Formula & Symmetry & Theory & Result \\
\hline
FeCo8 & I4/mmm & SevenNet-l3i5 (machine-learned potential) & unit cell volume (Z = 2) 198.2 Å³ \\
Sm2Pd2Cd & P4/mbm & r2SCAN meta-GGA & unit cell volume 228.1 Å³; number of formula units Z 2 \\